Simulation summary

With PBEsol, we obtain for Al4 In1 Sb5 (space group No. 160) a unit cell volume (hexagonal axes) of 910.2 Å³, a number of formula units Z of 3 and a volume per atom of 30.34 Å³. With r2SCAN, we obtain for lanthanum fluoride selenide (space group No. 194) a conventional cell volume (Z = 2) of 127.4 Å³ and a volume per atom of 21.23 Å³. Calculations on CoGa2S4 (space group I-4) with r2SCAN yield a volume of the conventional unit cell of 289.4 Å³ and a number of formula units Z of 2. Calculations on barium monosilicide (space group No. 63) with RPBE yield a unit-cell volume (8 atoms) of 261.9 Å³. With SevenNet-0+D3(BJ) (machine-learned potential), we obtain for cristobalite-type boron phosphate a unit cell volume of 127.0 Å³ and a number of atoms in the cell of 12. With PET-OMAD-S (machine-learned potential), we obtain for HfZrZn2 (space group P4mm) a unit-cell volume (4 atoms) of 71.39 Å³. Calculations on ordered Sn<sub>0.25</sub>Ge<sub>0.125</sub>Si<sub>0.625</sub> (space group No. 160) with r2SCAN yield a cell volume V (hexagonal axes, 24 atoms) of 572.0 Å³. With r2SCAN+D3(BJ), we obtain for Be1 Cd1 S1 Se1 (space group No. 156) a conventional cell volume of 249.2 Å³ and a number of atoms in the cell of 12. With PBEsol, we obtain for Al2 Pu1 (space group No. 65) a unit cell volume (6 atoms) of 109.2 Å³. With PET-OMat-S (machine-learned potential), we obtain for Ga2S3 (space group R-3c) a volume of the conventional unit cell (hexagonal axes) of 563.1 Å³ and a number of formula units Z of 6. Calculations on LiAlI4 (space group P-4m2) with PBE+D3(BJ) yield a cell volume (6 atoms) of 199.5 Å³. With MEAM (force field), we obtain for iron palladium (space group No. 166) a unit cell volume (hexagonal axes, Z = 3) of 82.11 Å³. Calculations on ordered W<sub>2.5</sub>Mo<sub>0.5</sub>Ni (space group No. 115) with EAM (force field) yield a cell volume (8 atoms) of 123.8 Å³. Calculations on Ca1 Cs1 H4 Rb1 (space group No. 107) with PET-OMAD-S (machine-learned potential) yield a unit cell volume (Z = 2) of 300.2 Å³. With PBE, we obtain for La2 Mg1 Mo1 O6 (space group No. 148) a cell volume (hexagonal axes, 30 atoms) of 383.8 Å³ and a volume per atom of 12.79 Å³. With PET-OMat-S (machine-learned potential), we obtain for Al1 S1 Sb1 Zn1 (space group No. 160) a volume of the unit cell (hexagonal axes) of 305.1 Å³, a number of atoms in the cell of 12 and a volume per atom of 25.43 Å³. Calculations on Co1 Fe1 Mn1 Ni5 (space group No. 25) with PBEsol yield a unit cell volume (8 atoms) of 85.53 Å³ and a volume per atom of 10.69 Å³. Calculations on Cd5 Rb1 (space group No. 191) with BEEF-vdW yield a unit cell volume of 186.2 Å³ and a number of formula units Z of 1. Calculations on Mn2FeNbO6 (space group R3) with r2SCAN yield a volume of the unit cell (hexagonal axes) of 332.1 Å³ and a number of atoms in the cell of 30. With SevenNet-0 (machine-learned potential), we obtain for Pb3 S3 Se2 Sn3 Te1 (space group No. 8) a unit-cell volume (24 atoms) of 684.4 Å³. Calculations on Al1 Co3 Y2 (space group No. 166) with r2SCAN yield a unit-cell volume (hexagonal axes) of 302.6 Å³ and a number of atoms in the cell of 18. With LDA, we obtain for NaCl (space group R3m) a volume of the conventional unit cell (hexagonal axes) of 1704 Å³ and a number of atoms in the cell of 54. Calculations on magnesium telluride (space group No. 12) with PET-OMAD-S+D3(BJ) (machine-learned potential) yield a unit cell volume (8 atoms) of 239.2 Å³. With MS2, we obtain for orthorhombic germanium monosulfide (space group No. 62) a volume of the unit cell (Z = 4) of 164.7 Å³ and a volume per atom of 20.59 Å³. Calculations on Mg3Ni4Bi3 (space group P3m1) with r2SCAN yield a volume of the conventional unit cell of 181.6 Å³ and a number of formula units Z of 1. With BEEF-vdW, we obtain for Pd2 Zr1 (space group No. 70) a conventional cell volume of 423.3 Å³ and a number of atoms in the cell of 24. With HSE06, we obtain for ZrAgSb (space group Pnma) a unit cell volume (Z = 4) of 253.5 Å³. Calculations on Cd3ZnS3Te (space group P3m1) with Stillinger-Weber (force field) yield a volume of the conventional unit cell (8 atoms) of 202.9 Å³. Calculations on Co1 K1 O2 (space group No. 122) with r2SCAN+U yield a volume of the conventional unit cell of 250.6 Å³, a number of atoms in the cell of 16 and a volume per atom of 15.66 Å³. With r2SCAN, we obtain for B2 Ba2 Mg1 O6 (space group No. 166) a volume of the unit cell (hexagonal axes) of 410.8 Å³, a number of formula units Z of 3 and a volume per atom of 12.45 Å³. With HSE06, we obtain for ordered CsBaAs<sub>0.5</sub>Sb<sub>0.5</sub> (space group No. 99) a unit cell volume (6 atoms) of 298.1 Å³. Calculations on Bi1 Ga2 Sb1 (space group No. 122) with PBE yield a unit cell volume of 507.2 Å³, a number of atoms in the cell of 16 and a volume per atom of 31.70 Å³.